When TiB (space group Pnma) is calculated with PBEsol, the cell volume V (Z = 4) is 83.22 Å³.

We ran PET-OMAD-S+D3(BJ) (machine-learned potential) on monoclinic CdHg2Se3 (space group C2) and found that its unit cell volume is 283.4 Å³ and its number of formula units Z is 2.

We ran PBEsol on orthorhombic Ce2MnN3 (space group Immm) and found that its unit cell volume is 156.0 Å³ and its number of formula units Z is 2.

We ran r²SCAN on cubic AuPd2Sn (space group Fm-3m) and found that its cell volume V is 269.3 Å³ and its number of atoms in the cell is 16.

We ran BEEF-vdW on monoclinic GaGeMg2 (space group C2) and found that its conventional cell volume is 163.9 Å³, its number of formula units Z is 2 and its volume per atom is 20.48 Å³.

We ran r2SCAN+D4 on rhombohedral Cl10Mo6S14Zn (space group R3m) and found that its volume of the conventional unit cell (hexagonal axes, 93 atoms) is 2364 Å³ and its volume per atom is 25.42 Å³.

When hexagonal MoRu (space group P-6m2) is calculated with PBE, the conventional cell volume is 29.55 Å³, the number of atoms in the cell is 2 and the volume per atom is 14.78 Å³.

We ran vdW-DF3-opt1 on wurtzite Si0.5Ge0.5 (space group P6_3mc) and found that its unit cell volume is 84.94 Å³, its number of atoms in the cell is 4 and its volume per atom is 21.23 Å³.

When trigonal Ag2Pd7 (space group P-31m) is calculated with SevenNet-l3i5 (machine-learned potential), the conventional cell volume is 143.2 Å³ and the number of atoms in the cell is 9.

We ran PET-OMat-S (machine-learned potential) on orthorhombic Pb3Pd5 (space group Pbam) and found that its conventional cell volume (16 atoms) is 312.3 Å³.

We ran GFN1-xTB (tight binding) on rhombohedral Ni2PtSi4 (space group R-3m) and found that its cell volume V (hexagonal axes) is 320.7 Å³ and its number of formula units Z is 3.

When orthorhombic CuMnPd2 (space group Pmmm) is calculated with PBE (remark: not the ground state), the cell volume V (4 atoms) is 57.37 Å³.

When cubic O4WZn (space group F-43m) is calculated with PBEsol, the volume of the conventional unit cell is 621.4 Å³ and the number of atoms in the cell is 24.

We ran PBE+D3(BJ) on hexagonal ordered W0.25Mo0.75S2 (space group P-6m2) and found that its conventional cell volume (12 atoms) is 207.6 Å³.

We ran PBEsol on cubic Ni4PdSc (space group F-43m) and found that its unit-cell volume is 297.6 Å³ and its number of formula units Z is 4.

When antiperovskite CdNNi3 is calculated with PBEsol, the cell volume (5 atoms) is 54.74 Å³.